vdW-DF2 run on Cu₂ScSi₂ (I4/mmm, tetragonal) finished: unit-cell volume (10 atoms) = 157.5 Å³, volume per atom = 15.75 Å³
r2SCAN+rVV10 run on TlPd₅Se (P4/mmm, tetragonal) finished: unit-cell volume = 116.3 Å³, number of formula units Z = 1
DFT (PBEsol) run on PtNiSi (I-4m2) finished: unit-cell volume (6 atoms) = 82.45 Å³
SCAN run on Sn₂Si₂CGe₃ (R3m, rhombohedral) finished: unit-cell volume (hexagonal axes, 24 atoms) = 528.9 Å³
PET-MAD-S 1.6 (machine-learned potential) run on GeSi₂ (Cm, monoclinic) finished: unit-cell volume = 502.9 Å³, number of atoms in the cell = 24
r2SCAN+SOC run on Ga₂AlZr (P4/mmm, tetragonal) finished: unit-cell volume = 67.95 Å³, number of formula units Z = 1
SevenNet-l3i5 (machine-learned potential) run on PtAu (R-3m) finished: unit-cell volume (hexagonal axes) = 100.9 Å³, number of formula units Z = 3
MACE-MPA-0 (machine-learned potential) run on GaFe₇ (I4/mmm, tetragonal) finished: unit-cell volume = 193.5 Å³, number of atoms in the cell = 16
MACE-MPA-0 (machine-learned potential) run on AlRu₄Ta₃ (P4/mmm, tetragonal) finished: unit-cell volume (Z = 1) = 122.3 Å³
rev-vdW-DF2 run on Pb2GeSi7 (Imm2) finished: unit-cell volume (20 atoms) = 483.9 Å³
r2SCAN meta-GGA run on zinc-blende SiGe (F-43m) finished: unit-cell volume = 171.2 Å³, number of formula units Z = 4, volume per atom = 21.41 Å³
DFT-LDA run on fcc Pd finished: unit-cell volume (4 atoms) = 56.65 Å³
DFT-LDA run on In₅AsSb₄ (R3m, rhombohedral) finished: unit-cell volume (hexagonal axes) = 972.6 Å³, number of formula units Z = 3
HSE06 hybrid DFT run on PbZn5Se2Te4 (P3m1) finished: unit-cell volume = 350.8 Å³, number of atoms in the cell = 12, volume per atom = 29.23 Å³
DFT (PBEsol) run on MoO₃ (Cc, monoclinic) finished: unit-cell volume (Z = 4) = 222.5 Å³, volume per atom = 13.90 Å³
PET-OMat-S (machine-learned potential) run on SnNi₄Y (Cmmm, orthorhombic) finished: unit-cell volume (12 atoms) = 182.8 Å³